First-principles data

CsCuO3H3 (Cmcm) by r2SCAN meta-GGA -> largest atomic moment 0.65 μB, magnetisation 0.00 T, lead of parallel spins over the best other order -35 meV per magnetic atom